{"formula": "HgTlN3O6", "sg": "R3, rhombohedral", "xc": "HSE06", "unit cell volume (hexagonal axes) [Å³]": 503.6, "number of atoms in the cell": 33}
{"formula": "TiGeSi2O8", "sg": "P3m1, trigonal", "xc": "PBEsol", "unit-cell volume [Å³]": 234.3, "number of atoms in the cell": 12}
{"formula": "ordered Pt3In0.5Al0.5", "sg": "P4/mmm, tetragonal", "xc": "PBEsol", "cell volume [Å³]": 121.9, "number of atoms in the cell": 8, "volume per atom [Å³]": 15.23}
{"formula": "LaNi2Al5", "sg": "Immm", "xc": "r²SCAN", "unit-cell volume [Å³]": 271.9, "number of atoms in the cell": 16}
{"formula": "ordered Hf0.0625Ti0.9375N", "sg": "Im-3m, cubic", "xc": "r²SCAN", "cell volume (64 atoms) [Å³]": 617.0, "volume per atom [Å³]": 9.640}
{"formula": "Cu3AsTe2Se2", "sg": "C2, monoclinic", "xc": "SevenNet-l3i5 (machine-learned potential)", "conventional cell volume (Z = 2) [Å³]": 392.1}
{"formula": "CuInTe2", "sg": "I-42d, tetragonal", "xc": "optPBE-vdW", "cell volume V [Å³]": 508.7, "number of formula units Z": 4, "volume per atom [Å³]": 31.80}
{"formula": "SrRh2SiAs", "sg": "I4mm, tetragonal", "xc": "r2SCAN+D3(BJ)", "volume of the unit cell [Å³]": 179.9, "number of formula units Z": 2}